{"compound": "Er2Rh2Al", "space_group": "Immm", "method": "r2SCAN meta-GGA", "remark": "4f moments left out", "net magnetic moment μ [μB/atom]": 0.0}
{"compound": "MgIn2SnN4", "space_group": "I-42m", "method": "r2SCAN meta-GGA", "remark": "doubtful", "static εr": 12}
{"compound": "Ho5Pd2In4", "space_group": "Pbam", "method": "r2SCAN meta-GGA", "bulk resistivity times mean free path along the axis where the product is largest [×10⁻¹⁶ Ω m²]": 43.8}
{"compound": "Sr2MnPt3Ge4", "space_group": "P-4m2", "method": "r2SCAN meta-GGA", "Mn-site μ_spin magnitude (incl. SOC) [μ_B]": 3.80, "spin contribution to the total magnetic moment with SOC [μB per formula unit]": 3.55}
{"compound": "BaPt4Ga", "space_group": "F-43m", "method": "MS-PBEl", "ΔHf [eV per atom]": -0.4}
{"compound": "RhIrO4", "space_group": "Cmmm", "method": "r2SCAN meta-GGA", "remark": "metallic, and in good metals electrons carry most of the heat", "B/G ratio": 2.60, "speed of sound (longitudinal) [km/s]": 6.66, "transverse sound velocity [km/s]": 3.36, "Debye velocity [km/s]": 3.77, "Debye temperature TD [K]": 512, "amorphous limit of the lattice thermal conductivity [W m-1 K-1]": 1.6}
{"compound": "Si(001)/CoSi2(001) heterointerface of the sevenfold type with C atoms occupying Si sites", "system": "1.69×10¹⁴ per cm²", "method": "r2SCAN meta-GGA", "remark": "another sort of site lies lower; an idealized interface; this method failed its lab check", "dopant-induced shift of the electron Schottky barrier [eV]": 0.04}
{"compound": "amorphous Si44H30C19O7 at 2.209 g/cm³", "method": "r2SCAN+rVV10", "remark": "a learned potential made the glass", "Cahill-Pohl lower limit to the thermal conductivity at 300 K [W m-1 K-1]": 1.3, "high-temperature limit of the Cahill-Pohl minimum thermal conductivity [W m-1 K-1]": 1.7, "longitudinal wave velocity [km/s]": 7.22, "transverse sound velocity [km/s]": 4.31}
{"compound": "Cd2SnSiP4", "space_group": "I-4", "method": "r2SCAN meta-GGA", "me* [mₑ]": 0.14}
{"compound": "magnesium thiochromite", "space_group": "Fd-3m", "method": "HSE06 hybrid DFT", "high-frequency relative permittivity": 6.59, "optical index n": 2.57, "optical birefringence": 0.000, "reflectance in the transparent region below the gap": 0.193, "optical polarizability [Å³ per formula unit]": 20.5}
{"compound": "Y3Ni2Cu", "space_group": "P4/mmm", "method": "r2SCAN meta-GGA", "mean net atomic charge of Y from Bader analysis [e]": 1.50, "mean net atomic charge of Ni from Bader analysis [e]": -1.56, "mean net atomic charge of Cu from Bader analysis [e]": -1.37}
{"compound": "Ba4Cr2WMoO12", "space_group": "R-3m", "method": "r2SCAN+U", "remark": "has imaginary modes; without LO-TO splitting", "ω_max(Γ) [cm⁻¹]": 799}
{"compound": "Au4Zn3", "space_group": "I4/mmm", "method": "r2SCAN meta-GGA", "ε″ (interband, 0.5 eV)": 104, "ε″ (interband, 0.75 eV)": 64, "ε″ (interband, 1 eV)": 42, "ε″ (interband, 1.25 eV)": 29, "ε″ (interband, 1.5 eV)": 16, "ε″ (interband, 2 eV)": 7.4}
{"compound": "Pt3AgIn2", "space_group": "P4/mmm", "method": "r2SCAN meta-GGA", "incompressibility [GPa]": 162}
{"compound": "C4H4N4O2", "space_group": "P21/c", "method": "r2SCAN+rVV10", "mean net atomic charge of C from Bader analysis [e]": 0.82, "mean net atomic charge of H from Bader analysis [e]": 0.33, "mean net atomic charge of O from Bader analysis [e]": -0.51, "mean net atomic charge of N from Bader analysis [e]": -0.89}
{"compound": "SbTe2", "space_group": "P-3m1", "method": "r2SCAN+rVV10", "ħω_p (intraband, unscreened) [eV]": 4.88, "lowest plasmon excitation energy [eV]": 6.62, "percentage of solar radiation absorbed by an opaque slab [%]": 43, "daylight transmission at 10 nm thickness [%]": 15, "width of the hyperbolic frequency range [eV]": 0.00, "mean ε2 over 800–2500 nm (interband only, no Drude term)": 26}